- BeN2Sn2 (P2_1): r²SCAN+rVV10 unit cell volume 297.4 Å³, number of atoms in the cell 20, volume per atom 14.87 Å³
- BeZnHg4S2Se4 (Cm): r2SCAN unit cell volume 590.8 Å³, number of atoms in the cell 24
- atokite (Pd3Sn): r2SCAN unit cell volume 64.07 Å³, number of atoms in the cell 4
- BaV2O6·H2O (P2_12_12_1): vdW-DF2 unit cell volume 700.3 Å³, number of atoms in the cell 48, volume per atom 14.59 Å³
- F4LiY (P4/mmm): PET-MAD-S 1.6 (machine-learned potential) unit cell volume (6 atoms) 72.49 Å³, volume per atom 12.08 Å³
- SeTeZr (P2/m): r²SCAN+D3(BJ) unit cell volume (6 atoms) 170.3 Å³
- CdLaPb (P6_3mc): HSE06 (remark: doubtful) unit cell volume 173.1 Å³, number of atoms in the cell 6
- CrZn (Pm-3m): PBE unit cell volume (2 atoms) 28.60 Å³
- GaLaO6Y2 (P1): r2SCAN unit cell volume (20 atoms) 282.8 Å³
- vacancy-ordered double perovskite Br6Cs2Sn: HSE06 unit cell volume 1383 Å³, number of atoms in the cell 36, volume per atom 38.43 Å³
- AlH6La (R-3m): r2SCAN unit cell volume (hexagonal axes) 232.1 Å³, number of formula units Z 3
- BaO4Zn3 (P2_1): r2SCAN unit cell volume (16 atoms) 221.9 Å³
- Hg2SnSiP4 (C2): PBEsol unit cell volume 365.7 Å³, number of formula units Z 2, volume per atom 22.86 Å³
- HfOHI (R-3m): MACE-MPA-0+D3(BJ) (machine-learned potential) unit cell volume (hexagonal axes, Z = 6) 368.6 Å³
- Pb2HgSSe2 (Cmc21): r2SCAN unit cell volume (Z = 4) 688.4 Å³
- AlCa3Li4N6P (P2/m): r2SCAN unit cell volume 344.4 Å³, number of formula units Z 2, volume per atom 11.48 Å³
- CuO8ScW2 (P1): r2SCAN unit cell volume 142.2 Å³, number of formula units Z 1, volume per atom 11.85 Å³
- O4TeTi (Cmmm): SevenNet-l3i5 (machine-learned potential) unit cell volume (Z = 2) 148.7 Å³
- BaNa2SiTe4 (I-42m): PBEsol unit cell volume (16 atoms) 540.8 Å³
- Cu3Ge2Nb2O12 (P1): r²SCAN+U unit cell volume 211.3 Å³, number of atoms in the cell 19
- GeO8Ti3 (P3m1): PBEsol unit cell volume 280.8 Å³, number of atoms in the cell 12
- Al2BO12P3 (C2): r2SCAN unit cell volume 552.6 Å³, number of atoms in the cell 36
- KS2ScSe2Si (P2_1): r2SCAN unit cell volume (Z = 2) 349.6 Å³, volume per atom 24.97 Å³
- Sc4AgNi2Li (R-3m): BEEF-vdW unit cell volume (hexagonal axes) 429.5 Å³, number of atoms in the cell 24
- Co2Si3 (P-3m1): PBEsol unit cell volume (5 atoms) 58.01 Å³
- FrLaO2 (P6_3/mmc): SCAN+rVV10 unit cell volume 171.2 Å³, number of formula units Z 2, volume per atom 21.39 Å³
- CaCo2P2 (I4/mmm): r2SCAN unit cell volume (Z = 2) 140.4 Å³, volume per atom 14.04 Å³
- HgSiS (Pmn21): PBEsol unit cell volume 122.7 Å³, number of atoms in the cell 6
- Mn2O5Sr2 (Pbam): r2SCAN (remark: not the ground state) unit cell volume 228.5 Å³, number of formula units Z 2
- RhTa5 (Cmmm): PBEsol unit cell volume (12 atoms) 202.3 Å³, volume per atom 16.86 Å³
- C4NaY7 (P-6m2): r2SCAN unit cell volume (12 atoms) 284.5 Å³
- Ti5Zn (Cmmm): r2SCAN unit cell volume 200.9 Å³, number of formula units Z 2, volume per atom 16.74 Å³